We ran B3LYP on Li3NiCoMnO6 [C2] and found that its volume of the conventional unit cell (Z = 2) is 205.4 Å³.

When KV2Br6 [R3, No. 146] is calculated with r²SCAN+U, the unit cell volume (hexagonal axes, Z = 3) is 790.8 Å³ and the volume per atom is 29.29 Å³.

When Co13Ni3 [Amm2, No. 38] is calculated with DFT (r2SCAN), the unit cell volume is 339.8 Å³, the number of formula units Z is 2 and the volume per atom is 10.62 Å³.

When ThTa2O7 [C2/m, No. 12] is calculated with r²SCAN+rVV10, the cell volume V is 495.6 Å³, the number of formula units Z is 4 and the volume per atom is 12.39 Å³.

When Ga2Al4AsSb5 [Pmm2] is calculated with MACE-MPA-0 (machine-learned potential), the unit cell volume is 344.9 Å³ and the number of atoms in the cell is 12.

When BeP2O6 [C2221, No. 20] is calculated with r²SCAN+rVV10, the unit cell volume is 1461 Å³ and the number of atoms in the cell is 108.

We ran r²SCAN+U on Tl2SrUF8 [Pmmm, No. 47] and found that its unit cell volume is 217.2 Å³ and its number of atoms in the cell is 12.

When chalcopyrite CuGaS2 [I-42d] is calculated with DFT (PBEsol), the unit-cell volume (Z = 4) is 292.6 Å³.

We ran r²SCAN+rVV10 on La2NiGa [P4/mmm] and found that its cell volume (Z = 1) is 96.18 Å³.

We ran DFT (PBEsol) on Ga6AlAsSb6 [Imm2, No. 44] and found that its unit cell volume is 774.9 Å³ and its number of atoms in the cell is 28.

We ran DFT (r2SCAN) on ReGaSi [P4/nmm, No. 129] and found that its cell volume V (Z = 2) is 81.60 Å³.

When CsPbI3 [Pm-3m, No. 221] is calculated with PET-OMat-S (machine-learned potential), the cell volume (5 atoms) is 261.6 Å³.